compound, space group, case, functional, remark, result
CsLi₂TaSe₄, #40, -, r²SCAN+rVV10, -, energy above the convex hull 10 meV atom⁻¹; cohesive energy 4.16 eV per atom; crystallographic density Dx 4.39 g/cm³; formation energy per atom including spin-orbit coupling -1.259 eV per atom
LaMgBi₂, #129, -, r²SCAN+rVV10, -, largest atomic magnetic moment 0.13 μ_B; magnetisation μ0M 0.04 T; unsigned degree of spin polarisation at EF 39 %
Ti₆PtSn, #200, -, r²SCAN, -, shear modulus G 69.0 GPa; Young modulus 178 GPa; Poisson ratio (ν) 0.29; crystallographic density Dx 7.44 g/cm³; bulk modulus under hydrostatic loading 142 GPa; universal anisotropic index 0.11
SnB₄O₇, #31, "vacancy on the B sublattice (VB), 4b position, fractional coordinates 0.25, 0.82, 0.91", r²SCAN with HSE06 band edges, further charges may be stable, (1-/0) charge transition level above the VBM 0.67 eV; (1-/0) charge transition level below the CBM 4.12 eV; (2-/1-) charge transition level above the VBM 1.03 eV; (2-/1-) charge transition level below the CBM 3.77 eV; (3-/2-) charge transition level above the VBM 1.36 eV; (3-/2-) charge transition level below the CBM 3.43 eV
RbKH2Cl4, I422, -, GGA-PBEsol, -, mean atomic volume 25 A^3/atom
P3̄m1 TiSe₂ (0001) contact on R3̄c Al₂O₃ (0001), -, -, r²SCAN+rVV10 with HSE06 band edges, this method failed a lab check: a barrier's change between two metals on one substrate, n-type SBH 6.40 eV; p-type SBH 1.80 eV
Fm-3m CrN(100) on Pca21 PtGeSe(010), -, -, r²SCAN+rVV10, -, W_sep 1.04 J m⁻²; d_min (film–substrate) 2.54 Å; interface dipole potential -1.02 eV
Mn₃Ir₄Ga, #47, -, TASK, -, total magnetic moment per atom 1.4 Bohr magnetons per atom
ordered CrAs₀.₇₅P₀.₂₅, #25, -, r²SCAN, -, ρ × λ (worst axis) 48.2 ×10⁻¹⁶ Ω m²
Ag2AuGe2Si3P6, I-42m, "temperature: 900, bands: hse06, carriers: holes, doping: 19", perturbation theory (r²SCAN), -, ε∞ used in AMSET 17.5
Co(SO4)2, P1, -, r²SCAN+U, -, energy above the convex hull 141 meV atom⁻¹; crystallographic density Dx 2.92 g/cm³
InGa₆As₇, #146, -, MACE-MPA-0+D3(BJ) (machine-learned potential), -, mean atomic volume 24 A^3/atom
PtOF₂, #29, hole carriers, r²SCAN with spin–orbit coupling, "The undoped crystal's own electrons and holes change the coefficient by 10 μV/K or more up to 10¹⁸ per cm³ at 600 K and up to 10²⁰ at 900 K, and the second set's often at heavier doping and lower temperature too. Those values, of which some even have their sign reversed, hang on the gap, and on giving electrons and holes the same relaxation time. r2SCAN usually makes a gap too narrow. HSE06 gives these bands a gap of 2.24 eV; The holes are so heavy that they may hop rather than move in bands, which the calculation assumes", maximum S²σ/τ at 300 K 7.0 ×10¹⁰ W/(m K² s); maximum S²σ/τ at 600 K 10 ×10¹⁰ W/(m K² s); maximum S²σ/τ at 900 K 11 ×10¹⁰ W/(m K² s)
P4₂/mnm TiO₂ (100) covered by P6̄m2 NbN (101̄0), -, -, r²SCAN+rVV10, -, d_min (film–substrate) 2.03 Å; interface dipole potential -0.867 eV
Hf₅Ru₄Zn, #123, "(110) surface plane, slab thickness = 9.1 Å", r²SCAN+SOC, doubtful: it includes the strain energy of another functional's geometry, γ_surf 2.3 J m⁻²
Mn₂FeB₂, #65, -, r²SCAN, -, mean Bader effective charge QB of Mn 0.62 e; mean Bader effective charge QB of Fe 0.09 e; mean Bader effective charge QB of B -0.66 e